Crystal  Space group  System  Theory  Remark  Result
melt-quenched amorphous Zr50Ta10Si5N35  -  -  r2SCAN  a learned potential made the glass  harmonic heat capacity (100 K) 0.154 J/(g K); harmonic heat capacity (150 K) 0.215 J/(g K); harmonic heat capacity (200 K) 0.255 J/(g K); harmonic heat capacity (250 K) 0.282 J/(g K); harmonic heat capacity (300 K) 0.300 J/(g K); harmonic heat capacity (400 K) 0.322 J/(g K)
K2TeBrCl5  I4mm  uniaxial [100] strain of +2.4%, laterally clamped  HSE06  doubtful: this method may have relaxed the cell to another structure than the given one  calculated smallest direct gap 3.428 eV; energy relative to the unstrained cell 0.113 meV/atom; uniaxial stress, positive in tension 0.276 GPa
BaMnS2  Pnma  -  r2SCAN+rVV10  -  field gradient Vzz (Ba) 2.99 ×10²¹ V/m²; field gradient's asymmetry (Ba) 0.44; quadrupole coupling size (Ba) 17.1 MHz; highest NQR line (Ba) 8.81 MHz; field gradient Vzz (Mn) 1.58 ×10²¹ V/m²; field gradient's asymmetry (Mn) 0.61
Y5PAs4  Immm  (001) plane strained biaxially by +2.4%  r2SCAN  -  density of states within about 0.2 eV of the Fermi level 0.070 states/eV per atom; energy relative to the unstrained cell 14.62 meV/atom; mean in-plane stress, positive in tension 3.912 GPa
SrAg2Te2  I4/mmm  -  PBEsol  -  lowest optical phonon at the zone centre (negative if imaginary) 59.56 cm⁻¹
perovskite calcium manganite  Pnma  -  r2SCAN+U  -  magnetic moment 0.00 μB/atom
Nb6WIn  Pm-3  -  r2SCAN  -  elastic constant (C11) 318 GPa; elastic constant (C12) 120 GPa; elastic constant (C44) 61.9 GPa
calcium astatide (CaAt2)  P-3m1  (0001) plane strained biaxially by +2%  MS1  -  calculated smallest direct gap 3.453 eV